DFT results

Q: What does HISS give for CoInSi (space group P21/m)?
A: The volume of the unit cell is 89.55 Å³, the number of atoms in the cell is 6 and the volume per atom is 14.93 Å³.

Task: estimate the DFT (PBEsol) result for AgIn₅Se₈ (space group P4̄2m, #111).
Answer: unit cell volume 389.8 Å³, number of formula units Z 1 and volume per atom 27.84 Å³

Q: What does r2SCAN meta-GGA give for CoTaTe₂ (space group P2₁/c, #14)?
A: The unit cell volume (16 atoms) is 384.3 Å³.

Task: estimate the DFT (PBEsol) result for HgPt₃Al₈ (space group Pm3̄m, #221).
Answer: unit cell volume 213.0 Å³ and number of atoms in the cell 12

Q: What does PET-OMAD-S (machine-learned potential) give for HfPtPdAg (space group I4̄m2, #119)?
A: The cell volume V (8 atoms) is 129.5 Å³.

Task: estimate the rVV10 result for 1T-Ta₂CS₂.
Answer: unit-cell volume (Z = 1) 81.99 Å³

Task: estimate the HSEsol result for Ag₅IO₆ (space group R3̄c, #167).
Answer: unit cell volume (hexagonal axes, 72 atoms) 953.3 Å³

Task: estimate the r2SCAN meta-GGA result for quartz-type BAsO₄ (space group P3₁21, #152).
Answer: cell volume 186.3 Å³ and number of atoms in the cell 18

Q: What does DFT (PBEsol) give for CsCl-type RhIn?
A: The conventional cell volume is 32.32 Å³ and the number of formula units Z is 1.

Q: What does vdW-DF-cx give for AuAgCu₂ (space group P4/mmm, #123)?
A: The unit-cell volume (Z = 1) is 57.03 Å³ and the volume per atom is 14.26 Å³.

Task: estimate the DFT-LDA result for CoSb₆Se₂ (space group P6̄2m, #189).
Answer: unit cell volume 208.3 Å³, number of formula units Z 1 and volume per atom 23.14 Å³

Q: What does PET-OMat-S (machine-learned potential) give for Sn₆C₅Ge (space group P3m1, #156)?
A: The unit cell volume (Z = 1) is 218.0 Å³.